First-principles data

PET-OMat-S (machine-learned potential) predicts that ordered W0.5Mo0.5 [Amm2] has a unit cell volume of 191.8 Å³, a number of atoms in the cell of 12 and a volume per atom of 15.98 Å³.
DFT (r2SCAN) predicts that HfZr3N4 [I4/mmm] has a unit cell volume of 191.0 Å³ and a number of formula units Z of 2.
r²SCAN+rVV10 predicts that PbHgS2 [R3m] has a unit cell volume (hexagonal axes, 12 atoms) of 320.1 Å³.
DFT (PBEsol) predicts that Ca2Sc3O6 [C2/m] has a unit cell volume (22 atoms) of 277.2 Å³ and a volume per atom of 12.60 Å³.
DFT (r2SCAN) gives ScW2Ge [P42/n] a unit cell volume (Z = 8) of 537.9 Å³.
DFT (PBE) gives La3Al2GaO9 [P-3m1] a unit cell volume of 170.5 Å³, a number of formula units Z of 1 and a volume per atom of 11.37 Å³.
optB88-vdW gives ScAlCl6 [C2] a unit cell volume of 380.7 Å³ and a number of atoms in the cell of 16.
DFT (LDA) predicts that cubic calcium hexafluorozirconate [Fm-3m] has a unit cell volume of 591.7 Å³ and a number of atoms in the cell of 32.